hexagonal BeRbAs (No. 194) / r²SCAN+rVV10 / volume of the unit cell 144.5 Å³ / number of atoms in the cell 6
trigonal Ga$_{2}$VTi$_{3}$ (No. 164) / r²SCAN / unit cell volume (Z = 1) 93.18 Å³
orthorhombic VNbBa$_{2}$C$_{2}$N$_{2}$ (No. 51) / r²SCAN / volume of the conventional unit cell (Z = 2) 264.6 Å³
tetragonal CuCoTi$_{2}$ (No. 123) / PET-OMat-S (machine-learned potential) / volume of the conventional unit cell 55.26 Å³ / number of formula units Z 1
trigonal GaInN$_{2}$ (No. 156) / revPBE / cell volume V 56.96 Å³ / number of atoms in the cell 4 / volume per atom 14.24 Å³
monoclinic Sc$_{2}$PbTe$_{4}$ (No. 12) / r²SCAN+rVV10 / volume of the unit cell (Z = 2) 456.8 Å³
NaCl-type HgTe / PET-OMAD-S (machine-learned potential) / unit cell volume (8 atoms) 216.0 Å³ / volume per atom 27.00 Å³
monoclinic Sr$_{2}$N$_{2}$H (No. 15) / r²SCAN / volume of the conventional unit cell 360.1 Å³ / number of atoms in the cell 20
triclinic Ta$_{2}$AgYTe$_{6}$ (No. 2) / r²SCAN+rVV10 / conventional cell volume (60 atoms) 1701 Å³
B1 KF / optB88-vdW / conventional cell volume 151.2 Å³ / number of formula units Z 4 / volume per atom 18.90 Å³
NaMg14Nb (P-6m2) / PET-OMAD-S (machine-learned potential) / cell volume (Z = 1) 351.9 Å³ / volume per atom 21.99 Å³
monoclinic Pd$_{2}$O$_{3}$ (No. 10) / r²SCAN / cell volume (Z = 2) 112.2 Å³
monoclinic AlYN$_{2}$ (No. 12) / LDA / unit cell volume 214.0 Å³ / number of formula units Z 4 / volume per atom 13.37 Å³
hexagonal Sc$_{2}$SiI (No. 194) / r²SCAN / cell volume V 192.2 Å³ / number of formula units Z 2
SrLi2Pt (Cmcm) / LDA / unit-cell volume (Z = 4) 338.8 Å³
orthorhombic Rh$_{2}$Si (No. 62) / r²SCAN+rVV10 / volume of the conventional unit cell (12 atoms) 156.3 Å³
monoclinic Zn$_{3}$Na$_{4}$Sb$_{2}$O$_{10}$ (No. 8) / r²SCAN / unit cell volume 453.7 Å³ / number of atoms in the cell 38
face-centered cubic Zr / PBEsol+SOC / cell volume 88.93 Å³ / number of atoms in the cell 4
tetragonal SrB$_{2}$C$_{2}$ (No. 127) / GGA-PBEsol / volume of the conventional unit cell 116.6 Å³ / number of atoms in the cell 10
BaAl2ZrO6 (R32) / SevenNet-0+D3(BJ) (machine-learned potential) / unit cell volume (hexagonal axes, 30 atoms) 326.9 Å³
cubic Si$_{3}$P$_{4}$ (No. 220) / LDA / unit cell volume (28 atoms) 497.0 Å³ / volume per atom 17.75 Å³
rutile TiO$_{2}$ / r²SCAN / conventional cell volume (Z = 2) 62.41 Å³
hexagonal Zr$_{5}$HfO$_{6}$ (No. 189) / r²SCAN+D3(BJ) / cell volume V (12 atoms) 152.3 Å³
monoclinic Zn$_{3}$CdS$_{2}$Se$_{2}$ (No. 6) / HISS / unit cell volume 179.6 Å³ / number of formula units Z 1
orthorhombic Sb$_{2}$TeSe$_{5}$ (No. 63) / r²SCAN+rVV10 / unit cell volume 1015 Å³ / number of atoms in the cell 32
Heusler GaCo$_{2}$Hf / HSE (remark: doubtful) / unit cell volume 235.4 Å³ / number of formula units Z 4
Hg5Pb (Pmmn) / r²SCAN+rVV10 / conventional cell volume (12 atoms) 302.9 Å³
Pd3CuAgSb (Pm) / PET-OMAD-S (machine-learned potential) / cell volume V (6 atoms) 92.11 Å³
monoclinic OsTl$_{2}$Na$_{2}$O$_{6}$ (No. 12) / r²SCAN / unit cell volume 341.7 Å³ / number of formula units Z 2 / volume per atom 15.53 Å³
monoclinic Ga$_{2}$ZnBr$_{8}$ (No. 12) / r²SCAN+rVV10 / cell volume (Z = 2) 660.7 Å³
orthorhombic VWCSi (No. 25) / MS0 / conventional cell volume 49.55 Å³ / number of atoms in the cell 4 / volume per atom 12.39 Å³
tetragonal TiHf$_{4}$N$_{5}$ (No. 139) / GGA-PBEsol / unit cell volume 219.9 Å³ / number of formula units Z 2 / volume per atom 11.00 Å³